DFT results

Q: What does spline MEAM (force field) give for elemental silicon-III?
A: The unit-cell volume is 275.4 Å³ and the number of atoms in the cell is 16.

Task: estimate the MACE-MPA-0 (machine-learned potential) result for SnSi6C7 (R3m).
Answer: unit-cell volume (hexagonal axes) 475.3 Å³ and number of atoms in the cell 42

Q: What does PBE give for Ga2SbBi (R3m)?
A: The unit-cell volume (hexagonal axes, Z = 3) is 380.8 Å³.

Q: What does PET-OMat-S (machine-learned potential) give for cinnabar mercury(II) telluride?
A: The unit-cell volume (6 atoms) is 202.8 Å³.